r²SCAN with HSE06 band edges predicts that silicon-site boron (BSi) in Ba$_3$CaSi$_2$ in Ibam (remark: further charges may be stable) has a charge-state transition level (2+/0) referenced to the VBM of 0.01 eV and a charge-state transition level (2+/0) under the CBM of 0.34 eV.
hybrid DFT (HSE06) gives oxygen-site nitrogen (NO) in scheelite HfGeO$_4$ (remark: further charges may be stable) a charge-state transition level (3+/2+) referenced to the VBM of 1.03 eV, a charge-state transition level (3+/2+) under the CBM of 5.21 eV, a charge-state transition level (2+/1+) referenced to the VBM of 1.50 eV, a charge-state transition level (2+/1+) under the CBM of 4.74 eV, a charge-state transition level (1+/0) referenced to the VBM of 1.78 eV and a charge-state transition level (1+/0) under the CBM of 4.47 eV.
hybrid DFT (HSE06) gives a barium-on-lanthanum antisite (BaLa) in BaLa$_2$O$_4$ in Pnma (4c site (0.08, 0.25, 0.39)) (remark: further charges may be stable) a charge-state transition level (1+/1-) referenced to the VBM of 0.61 eV and a charge-state transition level (1+/1-) under the CBM of 3.94 eV.
DD-RSH-CAM gives Ag vacancy in Ag2GaAlTe4 in I-4 (site 2c at 0 0.5 0.25) a charge-state transition level (0/1-) referenced to the VBM of 0.05 eV and a charge-state transition level (0/1-) under the CBM of 1.92 eV.